Computed values

| Formula | Space group | System | Functional | Remark | Result |
|---|---|---|---|---|---|
| Au3BaGa | I4mm | - | optB86b-vdW | - | average DOS within approximately ±0.2 eV of the Fermi level 0.447 states/eV per atom |
| STi2 | P63/mmc | - | TM | - | average DOS within approximately ±0.2 eV of the Fermi level 0.693 states/eV per atom |
| Ag8Sn3(100) | C2/m | 13.6 Å thin film | DFT-LDA | - | average DOS within approximately ±0.2 eV of the Fermi level 0.318 states/eV per atom |
| AgCu6 | Immm | (010) surface, 7.0 Å film | r2SCAN meta-GGA | doubtful | average DOS within approximately ±0.2 eV of the Fermi level 0.292 states/eV per atom |
| Ag2PS3 | Imm2 | - | SG4 | - | average DOS within approximately ±0.2 eV of the Fermi level 0.259 states/eV per atom |
| VCo3Al2 | P4/mmm | - | TASK | - | average DOS within approximately ±0.2 eV of the Fermi level 0.540 states/eV per atom; DOS spin polarization near EF 81.22 %; largest local magnetic moment (spin contribution) 1.050 μ_B |
| C2In2MnMo3 | P3m1 | - | DFT (PBEsol) | - | average DOS within approximately ±0.2 eV of the Fermi level 0.578 states/eV per atom; DOS spin polarization near EF -32.37 %; largest local magnetic moment (spin contribution) 1.784 μ_B |
| Al3Ca3Sn2Zn(10-10) | P-62m | 12.6 Å thin film | r2SCAN meta-GGA | - | average DOS within approximately ±0.2 eV of the Fermi level 0.358 states/eV per atom |
| FeB-type HfSi | Pnma | +1% biaxial strain in the (100) plane | TASK | - | average DOS within approximately ±0.2 eV of the Fermi level 0.186 states/eV per atom |
| Cu2HfP2 | P-3m1 | - | r2SCAN meta-GGA | - | average DOS within approximately ±0.2 eV of the Fermi level 0.105 states/eV per atom; isotropic shear modulus μ (Hill approximation) 72.14 GPa; Young's modulus (Voigt–Reuss–Hill average) 185.0 GPa; C11 257.7 GPa; C12 87.97 GPa; C13 85.95 GPa |
| Fe3In2 | R-3m | - | DFT (PBEsol) | - | average DOS within approximately ±0.2 eV of the Fermi level 0.895 states/eV per atom; DOS spin polarization near EF -50.48 %; largest local magnetic moment (spin contribution) 2.033 μ_B |
| V2C | P-3m1 | - | r2SCAN meta-GGA | - | average DOS within approximately ±0.2 eV of the Fermi level 0.418 states/eV per atom |
| ZrTaNb | P3m1 | - | WC | - | average DOS within approximately ±0.2 eV of the Fermi level 1.415 states/eV per atom; average Fermi velocity 2.925 10⁵ m/s |
| Al2Bi2Se5 | P-3m1 | with the lattice vectors of In2Bi2Se5 | rev-vdW-DF2 | - | average DOS within approximately ±0.2 eV of the Fermi level 0.289 states/eV per atom |
| Al3Co4Ti | I4/mmm | pressure: 12 GPa | AM05 | - | average DOS within approximately ±0.2 eV of the Fermi level 0.767 states/eV per atom; largest local magnetic moment (spin contribution) 0.011 μ_B |
| MgZn6Zr | P4/mmm | - | DFT (PBEsol) | - | average DOS within approximately ±0.2 eV of the Fermi level 0.536 states/eV per atom |
| CuPdSc(100) | Cmcm | 4.2 Å thin film | r2SCAN+D3(BJ)-ATM | - | average DOS within approximately ±0.2 eV of the Fermi level 0.671 states/eV per atom |
| Mo3Nb3W | Fmm2 | uniaxial [010] strain of -0.75% | r2SCAN meta-GGA | - | average DOS within approximately ±0.2 eV of the Fermi level 0.582 states/eV per atom; total energy per atom referenced to zero strain 0.601 meV atom⁻¹; uniaxial tensile stress (negative in compression) -1.627 GPa |
| Ti2VSe6 | C2/m | sheet, 1 layer | HSE06+D3(BJ) | - | average DOS within approximately ±0.2 eV of the Fermi level 0.145 states/eV per atom; DOS spin polarization near EF 24.40 %; largest local magnetic moment (spin contribution) 1.723 μ_B |
| Co2Ga2La | I4/mmm | - | WC | - | average DOS within approximately ±0.2 eV of the Fermi level 0.557 states/eV per atom |
| AlB4N4P | R3m | - | rev-vdW-DF2 | - | average DOS within approximately ±0.2 eV of the Fermi level 0.022 states/eV per atom |
| AsC2V4Zn | P-6m2 | uniaxial [11-20] strain of -0.75% | r2SCAN meta-GGA | - | average DOS within approximately ±0.2 eV of the Fermi level 0.516 states/eV per atom; total energy per atom referenced to zero strain 0.553 meV atom⁻¹; uniaxial tensile stress (negative in compression) -2.145 GPa |
| Ta5Au | C2/m | - | r2SCAN+rVV10 | - | average DOS within approximately ±0.2 eV of the Fermi level 0.750 states/eV per atom |
| 3R-S2Ta | R3m | - | HSE06+D3(BJ) | - | average DOS within approximately ±0.2 eV of the Fermi level 0.515 states/eV per atom |
| TaW7 | P4/mmm | - | vdW-DF-cx | doubtful | average DOS within approximately ±0.2 eV of the Fermi level 0.364 states/eV per atom |
| AgAlY(10-10) | P-62m | 6.2 Å thin film | r2SCAN+SOC | doubtful | average DOS within approximately ±0.2 eV of the Fermi level 0.777 states/eV per atom |
| AuLaSnZn2 | Imm2 | - | r2SCAN-L | - | average DOS within approximately ±0.2 eV of the Fermi level 0.362 states/eV per atom |
| PtV7 | I4/mmm | - | r2SCAN meta-GGA | - | average DOS within approximately ±0.2 eV of the Fermi level 0.702 states/eV per atom |
| MgPdScSn | F-43m | - | AM05 | - | average DOS within approximately ±0.2 eV of the Fermi level 0.406 states/eV per atom |
| MnCo2Al | Fm-3m | - | HSE06 hybrid DFT | - | average DOS within approximately ±0.2 eV of the Fermi level 0.428 states/eV per atom; DOS spin polarization near EF -39.14 %; largest local magnetic moment (spin contribution) 3.955 μ_B |
| Mo4Zr | I4/m | with the lattice vectors of Ta4Zr | DFT (PBEsol) | - | average DOS within approximately ±0.2 eV of the Fermi level 0.647 states/eV per atom |
| CrMoPt8 | P4/m | - | BEEF-vdW | doubtful: the cell isn't fully relaxed | average DOS within approximately ±0.2 eV of the Fermi level 1.133 states/eV per atom; DOS spin polarization near EF 6.71 %; largest local magnetic moment (spin contribution) 2.465 μ_B |